Simulation summary

r2SCAN shifted to the HSE06 gap gives orthorhombic AgGaSSe [I2₁2₁2₁] a real part of the refractive index for E ∥ a at 589 nm of 2.87, a b-axis refractive index at 589 nm of 2.84 and an index of refraction for c-polarized light (589 nm) of 2.78.
r2SCAN+U+rVV10 shifted to the HSE06 gap gives FrMnCl3 [P63/mmc] a refractive index at 589 nm (E ⊥ c) of 1.77 and an index of refraction for c-polarized light (589 nm) of 1.80.
r2SCAN shifted to the HSE06 gap + spin-orbit coupling predicts that rhombohedral Po₃Rb₃SeTa [R3m] has a refractive index at 589 nm (E ⊥ c) of 2.85 and an index of refraction for c-polarized light (589 nm) of 2.59.
r2SCAN shifted to the HSE06 gap predicts that orthorhombic Gd₃O₇Re [Cmcm] has a real part of the refractive index for E ∥ a at 589 nm of 1.82, a b-axis refractive index at 589 nm of 2.07 and an index of refraction for c-polarized light (589 nm) of 2.51.
r2SCAN shifted to the HSE06 gap predicts that monoclinic AgPS₃ [C2/m] has a b-axis refractive index at 589 nm of 2.42, an index of refraction for c-polarized light (589 nm) of 2.57 and a refractive index at 589 nm normal to the bc plane of 2.71.
r2SCAN+U shifted to the HSE06 gap gives Li4Mn3O7 [P-1] a refractive index at 589 nm for light polarized at 32° to a of 2.07, a RI at 589 nm (vibration direction 22° from b) of 2.20 and a n at 589 nm along the indicatrix axis 32° from the crystallographic c axis of 2.33.
r2SCAN shifted to the HSE06 gap gives BiCm3Sn4O14 [R-3m] a refractive index at 589 nm (E ⊥ c) of 2.11 and an index of refraction for c-polarized light (589 nm) of 2.09.
r2SCAN shifted to the HSE06 gap predicts that rhombohedral rubidium hexafluorobromate (RbBrF₆) [R-3] has a refractive index at 589 nm (E ⊥ c) of 1.75 and an index of refraction for c-polarized light (589 nm) of 1.77.
r2SCAN shifted to the HSE06 gap + spin-orbit coupling predicts that Cs2YbIBrCl2 [I4mm] has a refractive index at 589 nm (E ⊥ c) of 1.76 and an index of refraction for c-polarized light (589 nm) of 1.75.
r2SCAN shifted to the HSE06 gap gives monoclinic O₁₄P₂Pb₂Te₂Zn₃ [P2₁/c] a refractive index at 589 nm nearly normal to the ab plane of 1.93, a refractive index at 589 nm for light polarized at 9° to a of 2.01 and a b-axis refractive index at 589 nm of 2.02.
r2SCAN+U shifted to the HSE06 gap predicts that orthorhombic AlF₆MnTl [Imma] has a real part of the refractive index for E ∥ a at 589 nm of 1.57, a b-axis refractive index at 589 nm of 1.57 and an index of refraction for c-polarized light (589 nm) of 1.58.
r2SCAN shifted to the HSE06 gap predicts that RbAuH4 [C2/c] has a n at 589 nm along the indicatrix axis 8° from the crystallographic c axis of 1.76, a b-axis refractive index at 589 nm of 1.82 and a n(589 nm) nearly ⊥ bc of 1.86.
r2SCAN shifted to the HSE06 gap gives tetragonal calcium silicon nitride (CaSiN₂) [I-42d] a refractive index at 589 nm (E ⊥ c) of 2.14 and an index of refraction for c-polarized light (589 nm) of 2.12.
r2SCAN+rVV10 shifted to the HSE06 gap predicts that C4H10N8O6Sr [P-1] has a refractive index at 589 nm for light polarized at 30° to a of 1.50, a n at 589 nm along the indicatrix axis 49° from the crystallographic c axis of 1.79 and a n at 589 nm along the indicatrix axis 45° from the crystallographic c axis of 2.16.
r2SCAN+U shifted to the HSE06 gap gives NiSnSbO6 [C2/c] a n at 589 nm along the indicatrix axis 25° from the crystallographic c axis of 4.21, a b-axis refractive index at 589 nm of 1.87 and a refractive index at 589 nm for light polarized at 21° to a of 2.08.
r2SCAN shifted to the HSE06 gap + spin-orbit coupling gives Tl6PbCl8 [R-3] a refractive index at 589 nm (E ⊥ c) of 2.23 and an index of refraction for c-polarized light (589 nm) of 2.25.
r2SCAN shifted to the HSE06 gap predicts that Gd2Hf2O5S2 [I4/mmm] has a refractive index at 589 nm (E ⊥ c) of 2.25 and an index of refraction for c-polarized light (589 nm) of 2.24.
r2SCAN shifted to the HSE06 gap predicts that trigonal HfN₂Zn [P3m1] has a refractive index at 589 nm (E ⊥ c) of 2.79 and an index of refraction for c-polarized light (589 nm) of 2.61.
r2SCAN+rVV10 shifted to the HSE06 gap gives tetragonal In₂SnTe₄ [P-42m] a refractive index at 589 nm (E ⊥ c) of 3.14 and an index of refraction for c-polarized light (589 nm) of 3.79.
r2SCAN+rVV10 shifted to the HSE06 gap gives trigonal Br₆CdRbTb [P-31c] a refractive index at 589 nm (E ⊥ c) of 1.84 and an index of refraction for c-polarized light (589 nm) of 1.81.
r2SCAN+U+rVV10 shifted to the HSE06 gap gives monoclinic Cl₇Fe₂K₂ [C2/m] a refractive index at 589 nm for light polarized at 9° to a of 0.00, a b-axis refractive index at 589 nm of 1.72 and a refractive index at 589 nm nearly normal to the ab plane of 1.73.
r2SCAN+U shifted to the HSE06 gap gives Zn2CoO4 [P4122] a refractive index at 589 nm (E ⊥ c) of 2.93 and an index of refraction for c-polarized light (589 nm) of 2.72.
r2SCAN+rVV10 shifted to the HSE06 gap predicts that Ga2SnTe4 [Cccm] has a real part of the refractive index for E ∥ a at 589 nm of 4.96, a b-axis refractive index at 589 nm of 5.00 and an index of refraction for c-polarized light (589 nm) of 3.99.
r2SCAN+U shifted to the HSE06 gap gives trigonal F₆NaNiSc [P-31c] a refractive index at 589 nm (E ⊥ c) of 1.49 and an index of refraction for c-polarized light (589 nm) of 1.45.